Calculated properties

* LaZn in Pm$\bar{3}$m: PBEsol unit cell volume (Z = 1) 50.36 Å³
* Br$_{32}$Ga$_8$Ge$_3$Zr in C2/m: HSE06+D3 volume of the conventional unit cell 2744 Å³, number of formula units Z 2